[r2SCAN+rVV10] amorphous tin indium tungsten zinc oxide (In/(Sn+In+W+Zn) = 0.2, W/(Sn+In+W+Zn) = 0.18, Zn/(Sn+In+W+Zn) = 0.1) (remark: a learned potential made the glass): mean Born charge (In) = 3.45 e, mean Born charge (O) = -2.04 e, mean Born charge (Sn) = 4.17 e, mean Born charge (W) = 5.31 e, mean Born charge (Zn) = 2.26 e
[r2SCAN+rVV10] amorphous Hf72W28 oxide (remark: a learned potential made the glass): mean Born charge (Hf) = 5.11 e, mean Born charge (O) = -2.28 e, mean Born charge (W) = 5.41 e
[r2SCAN+rVV10] amorphous HfScSiON (29.8 at.% Hf, 7.9 at.% Sc, 2 at.% Si, 30.2 at.% O and 30.2 at.% N) (remark: a learned potential made the glass): mean Born charge (Hf) = 4.82 e, mean Born charge (N) = -3.26 e, mean Born charge (O) = -2.69 e, mean Born charge (Sc) = 3.77 e, mean Born charge (Si) = 3.35 e
[r2SCAN+rVV10] amorphous Si62Ca38 oxide (remark: a learned potential made the glass): mean Born charge (Ca) = 2.35 e, mean Born charge (O) = -1.73 e, mean Born charge (Si) = 3.08 e
[r2SCAN+rVV10] amorphous silicon yttrium phosphorus oxide (Y/(Si+Y+P) = 0.23, P/(Si+Y+P) = 0.11) (remark: a learned potential made the glass): mean Born charge (O) = -1.73 e, mean Born charge (P) = 3.55 e, mean Born charge (Si) = 3.26 e, mean Born charge (Y) = 3.56 e
[r2SCAN+rVV10] amorphous IWO (In:W = 80:20) (remark: a learned potential made the glass): mean Born charge (In) = 3.38 e, mean Born charge (O) = -2.12 e, mean Born charge (W) = 5.55 e
[r2SCAN+rVV10] amorphous hafnium zirconium yttrium oxide (Zr/(Hf+Zr+Y) = 0.32, Y/(Hf+Zr+Y) = 0.07) (remark: a learned potential made the glass): mean Born charge (Hf) = 5.01 e, mean Born charge (O) = -2.53 e, mean Born charge (Y) = 3.99 e, mean Born charge (Zr) = 5.12 e
[r2SCAN+rVV10] amorphous silicon phosphorus oxide (Si0.82P0.18O2.09) (remark: a learned potential made the glass): mean Born charge (O) = -1.57 e, mean Born charge (P) = 3.38 e, mean Born charge (Si) = 3.26 e
[r2SCAN+rVV10] amorphous SiZrON (40.3 at.% Si, 2.1 at.% Zr, 2.9 at.% O and 54.7 at.% N) (remark: a learned potential made the glass): mean Born charge (N) = -2.51 e, mean Born charge (O) = -2.06 e, mean Born charge (Si) = 3.32 e, mean Born charge (Zr) = 4.56 e
[r2SCAN+rVV10] amorphous AsSbSe3 (remark: a learned potential made the glass): mean Born charge (As) = 1.87 e, mean Born charge (Sb) = 3.12 e, mean Born charge (Se) = -1.69 e
[r2SCAN+rVV10] amorphous Se-S-P (44 at.% S and 5 at.% P, balance Se) (remark: a learned potential made the glass): mean Born charge (P) = 1.95 e, mean Born charge (S) = -0.31 e, mean Born charge (Se) = 0.10 e
[r2SCAN+rVV10] amorphous IGZO (Zn:Ga:In = 67:25:8) (remark: a learned potential made the glass): mean Born charge (Ga) = 2.83 e, mean Born charge (In) = 3.11 e, mean Born charge (O) = -2.03 e, mean Born charge (Zn) = 2.10 e